Simulation summary

We ran r2SCAN+rVV10 on Fr4O5Te [No. 79] and found that its conventional cell volume (Z = 2) is 490.0 Å³.
When Cs4PI [C2/m] is calculated with PET-OMat-S (machine-learned potential), the volume of the unit cell (12 atoms) is 708.0 Å³.
When Sr3Ga2O6 [No. 139] is calculated with r2SCANh, the unit cell volume (Z = 2) is 296.8 Å³ and the volume per atom is 13.49 Å³.
We ran SevenNet-l3i5 (machine-learned potential) on NdCd [Pm-3m] and found that its unit cell volume is 57.75 Å³ and its number of formula units Z is 1.
We ran DFT (r2SCAN) on SrGa12O19 [P63/mmc] and found that its unit cell volume is 663.0 Å³ and its number of atoms in the cell is 64.
When CuMgPtO4 [No. 10] is calculated with r2SCAN+rVV10, the volume of the unit cell is 72.87 Å³ and the number of atoms in the cell is 7.
When MnPa4O10 [I4/m] is calculated with DFT (r2SCAN), the unit cell volume is 389.7 Å³ and the number of formula units Z is 2.
We ran DFT (r2SCAN) on KNaNpO3 [No. 12] and found that its unit cell volume (Z = 4) is 382.6 Å³.